Simulation summary

krieselite (Al2GeO4F2), N_{O}, Wyckoff site 4c, atomic coordinates 0.25, 0.25, 0.96 / DD-RSH-CAM / (-1/0) thermodynamic transition level above the valence band edge 5.29 eV / (-1/0) thermodynamic transition level below the conduction band edge 3.84 eV
Ag2BeGeSe4 [#82], V_{Ag}, 2a (0, 0, 0) / DD-RSH-CAM / (-1/0) thermodynamic transition level above the valence band edge 0.06 eV / (-1/0) thermodynamic transition level below the conduction band edge 2.01 eV